Crystal & Space group & Method & Vibrational free energy (50 K) [meV/atom] & Vibrational free energy (100 K) [meV/atom] & Vibrational free energy (200 K) [meV/atom] & Vibrational free energy (298 K) [meV/atom] & Vibrational free energy (600 K) [meV/atom] & Vibrational free energy (1000 K) [meV/atom] \\
\hline
ClIPb & #62 & r²SCAN+rVV10 & 14 & 4 & -31 & -78 & -266 & -577 \\
CaH4MgNi & #198 & DFT (r2SCAN) & 121 & 119 & 112 & 99 & 32 & -104 \\
CrNbO4 & #12 & r²SCAN+U & 75 & 75 & 68 & 55 & -19 & -173 \\
CaCrMg2N4 & #31 & DFT (r2SCAN) & 77 & 76 & 70 & 57 & -18 & -171 \\
GaRhY & #62 & DFT (r2SCAN) & 24 & 20 & -3 & -37 & -186 & -442 \\
MnFe15 & Pm-3m & DFT (r2SCAN) & 41 & 39 & 27 & 5 & -105 & -309 \\
LuAsO4 & I41/amd & DFT (r2SCAN) & 73 & 71 & 62 & 45 & -41 & -210 \\
Nb2O6Sn & #160 & DFT (r2SCAN) & 63 & 61 & 50 & 31 & -63 & -243 \\
orthorhombic BaSi2 & - & DFT (r2SCAN) & 35 & 30 & 9 & -22 & -160 & -400 \\
HfSb & #198 & DFT (r2SCAN) & 23 & 18 & -6 & -41 & -193 & -454 \\
Sr4N2HBr & R-3m & DFT (r2SCAN) & 43 & 39 & 22 & -5 & -127 & -347 \\
F6FeV & #148 & r²SCAN+U & 55 & 53 & 43 & 24 & -72 & -256 \\
gillardite (Cl2Cu3H6NiO6) & - & r²SCAN+U & 143 & 142 & 134 & 120 & 48 & -94 \\
HNaSeZn & #166 & DFT (r2SCAN) & 63 & 59 & 42 & 15 & -104 & -316 \\
SrTiGeO5 & P21/c & DFT (r2SCAN) & 69 & 67 & 59 & 42 & -42 & -210 \\